{"compound": "trinickel phosphide", "space_group": "I-4", "method": "OFR2", "unit-cell volume [Å³]": 339.8, "number of formula units Z": 8}
{"compound": "PbSrSe2", "space_group": "P4/mmm", "method": "WC", "conventional cell volume [Å³]": 117.8, "number of formula units Z": 1}